According to BLYP, CCsNSe (Pnma) (remark: doubtful: it includes the strain energy of another functional's geometry) has a formation energy of -0.49 eV per atom.
According to r2SCAN, Ag5LiO8Sb2 (P-4) has a formation energy of -0.84 eV per atom.
At the PBEsol level, Ba6SSe3Te2 (C2/m) shows a formation energy of -1.94 eV per atom.
According to r²SCAN+U, F6FeMg (P-1) has a formation energy of -2.74 eV per atom.
According to HSE06, Au2Ga2SSe3 (C2) has a formation energy of -0.44 eV per atom.
According to HSE06, Au3Ni (P63/mmc) has a formation energy of 0.14 eV per atom.
According to r2SCAN, a random solid solution of Sc5Ge1.5Si1.5 (P6_3/mcm) has a formation energy of -0.86 eV per atom.
According to SevenNet-l3i5 (machine-learned potential), Mo3Ta2Ti (Cmm2) has a formation energy of -0.07 eV per atom.
At the HSE06 level, RaAc2O4 (Fd-3m) shows a formation energy of -3.09 eV per atom.
At the r²SCAN+rVV10 level, Bi2O4TeTh (P4/mmm) shows a formation energy of -2.20 eV per atom.
According to r2SCAN, Ca3Ge2P4 (P2_1/c) has a formation energy of -0.94 eV per atom.
According to PBEsol, SiTiV (P-62m) has a formation energy of -0.64 eV per atom.
According to PBEsol, LiO8W2Yb (P2/c) has a formation energy of -2.45 eV per atom.
According to rVV10, S3Se2TeTi3 (R3) has a formation energy of -1.20 eV per atom.
At the r2SCAN level, As2EuMg2 (P-3m1) shows a formation energy of -1.15 eV per atom.
At the r²SCAN+rVV10 level, C10H11BrN3O3Re (P-1) shows a formation energy of -0.30 eV per atom.
At the PET-MAD-S 1.6 (machine-learned potential) level, GeSe3Sn (P2_1/c) (remark: doubtful: it includes the strain energy of another functional's geometry) shows a formation energy of -0.36 eV per atom.
At the r²SCAN+rVV10 level, Rb2S3 (Cmc21) shows a formation energy of -0.98 eV per atom.
At the r²SCAN+rVV10 level, Br8Cd3Li2 (C2/m) shows a formation energy of -1.23 eV per atom.
According to r2SCAN, CCaFFrO3 (P-62m) has a formation energy of -2.58 eV per atom.
According to r2SCAN, HfN4W2 (Pbcm) has a formation energy of -1.15 eV per atom.
According to r2SCAN, BiMg2RhO6 (R3) has a formation energy of -1.75 eV per atom.
At the r²SCAN0 level, Al2O6Sr3 (R32) shows a formation energy of -3.21 eV per atom. When Al2O6Sr3 (Pa-3) is measured, the formation enthalpy is -3544.7 kJ/mol (298 K).
According to rVV10, F2O6P2Ti (P-3) has a formation energy of -2.66 eV per atom.
At the r²SCAN+rVV10 level, HgKLiTe2 (I-4m2) shows a formation energy of -0.85 eV per atom.
According to rVV10, BiErPd (F-43m) has a formation energy of -0.86 eV per atom.
According to r²SCAN+rVV10, KBa4O5 (Immm) has a formation energy of -2.45 eV per atom.
At the r2SCAN level, Hf3Sc4Zr (C2/m) shows a formation energy of 0.07 eV per atom.
At the r2SCAN level, Ti4Nb2HgB10O2 (P-6m2) shows a formation energy of -1.22 eV per atom.
At the PET-OMat-S (machine-learned potential) level, Sr2YScAg4Zn4 (C2/m) shows a formation energy of -0.31 eV per atom.
At the r²SCAN+U level, F6MgU (Fm-3m) shows a formation energy of -3.90 eV per atom.
According to WC, Hg2MgTe3 (Cmc2_1) has a formation energy of -0.37 eV per atom.